DFT results

With r²SCAN, we obtain for CaSc₂HfS₆ in R3, no. 146 a max. EO coefficient rij of 4.68 pm/V, a max. electro-optic FOM (n³r) of 82.6 pm/V and a maximum n³r/ε with ε along the applied field of 4.30 pm/V.

With r²SCAN, we obtain for Sc₃BO₆ in Cmc2₁, no. 36 a max. EO coefficient rij of 2.12 pm/V, a max. electro-optic FOM (n³r) of 17.8 pm/V and a maximum n³r/ε with ε along the applied field of 1.07 pm/V.

Calculations on Ba(ClO₃)₂ in Fdd2, no. 43 with r²SCAN yield a max. EO coefficient rij of 2.44 pm/V, a max. electro-optic FOM (n³r) of 9.15 pm/V and a maximum n³r/ε with ε along the applied field of 1.63 pm/V.

With r²SCAN, we obtain for ZnBe₃Te₄ in P4̄3m, no. 215 a max. EO coefficient rij of 0.87 pm/V, a max. electro-optic FOM (n³r) of 16.5 pm/V, a maximum n³r/ε with ε along the applied field of 1.87 pm/V and a refractive index of 2.668.

Calculations on ZnAlON in Pca2₁, no. 29 with r²SCAN yield a max. EO coefficient rij of 1.81 pm/V, a max. electro-optic FOM (n³r) of 17.4 pm/V and a maximum n³r/ε with ε along the applied field of 1.86 pm/V.

Calculations on SrAu₂SiSe₄ in I222, no. 23 with r²SCAN and r²SCAN+rVV10 yield a max. EO coefficient rij of 4.76 pm/V, a max. electro-optic FOM (n³r) of 77.0 pm/V and a maximum n³r/ε with ε along the applied field of 4.49 pm/V.

With r²SCAN, we obtain for Ca2ZnP2 in Cmc21 a max. EO coefficient rij of 1.10 pm/V, a max. electro-optic FOM (n³r) of 26.0 pm/V and a maximum n³r/ε with ε along the applied field of 1.62 pm/V.

With r²SCAN, we obtain for MgHfIrAl in F4̄3m, no. 216 a max. EO coefficient rij of 0.45 pm/V, a max. electro-optic FOM (n³r) of 29.8 pm/V, a maximum n³r/ε with ε along the applied field of 0.90 pm/V and a refractive index of 4.051.